Simulation summary

We ran r2SCAN+rVV10 with HSE06 band edges on a PtTe2/MoxW1−xTe2 (x = 0.5) van der Waals heterostructure (remark: this method failed a lab check: barrier for holes) and found that its VBO (Mo0.5W0.5Te2 relative to PtTe2) is -0.434 eV. We ran r2SCAN+rVV10 on Ba7AgBi2O2 (I4/mmm) and found that its stiffness coefficient c11 is 62.6 GPa, its stiffness coefficient c12 is 27.5 GPa, its stiffness coefficient c13 is 22.2 GPa, its stiffness coefficient c33 is 50.0 GPa, its stiffness coefficient c44 is 18.2 GPa and its stiffness coefficient c66 is 22.3 GPa. We ran r2SCAN+rVV10 on Sr2ZnAs2 (P-6m2) and found that its absorptive part of the interband relative permittivity at 0.5 eV is 10, its absorptive part of the interband relative permittivity at 0.75 eV is 6.8, its absorptive part of the interband relative permittivity at 1 eV is 3.2, its absorptive part of the interband relative permittivity at 1.25 eV is 5.2, its absorptive part of the interband relative permittivity at 1.5 eV is 5.3 and its absorptive part of the interband relative permittivity at 2 eV is 6.8. When a (001) film of TaV5W6 (about 13 Å thick ({110} on the underlying cubic axes), with Nb for the outermost V) is calculated with HISS, the WF is 5.07 eV.